First-principles data

* C12H12N4 in No. 14: r2SCAN+rVV10 bulk over shear modulus 2.58, longitudinal sound speed 3.71 km/s, transverse sound speed 1.88 km/s, mean sound speed 2.10 km/s, Debye temperature 307 K, minimum lattice thermal conductivity 1.0 W/(m K)
* La7PdPt4 in No. 8: r2SCAN (remark: metallic, and in good metals electrons carry most of the heat) bulk over shear modulus 4.00, longitudinal sound speed 2.95 km/s, transverse sound speed 1.28 km/s, mean sound speed 1.44 km/s, Debye temperature 139 K, minimum lattice thermal conductivity 0.32 W/(m K)
* CuGa4Pd3Sr2 in No. 115: r2SCAN (remark: metallic, and in good metals electrons carry most of the heat) bulk over shear modulus 4.30, longitudinal sound speed 3.94 km/s, transverse sound speed 1.66 km/s, mean sound speed 1.88 km/s, Debye temperature 207 K, minimum lattice thermal conductivity 0.55 W/(m K)
* LaSe3Sr2 in No. 164: r2SCAN+rVV10 (remark: metallic, and in good metals electrons carry most of the heat) bulk over shear modulus 1.65, longitudinal sound speed 4.40 km/s, transverse sound speed 2.55 km/s, mean sound speed 2.83 km/s, Debye temperature 273 K, minimum lattice thermal conductivity 0.55 W/(m K)